HSE06 predicts that Mn7Sb(PO4)12 (P1) has a largest magnitude of the magnetisation integrated over one Mn-centred atomic sphere of 2.63 μB and a largest magnitude of the magnetisation integrated over one O-centred atomic sphere of 0.21 μB.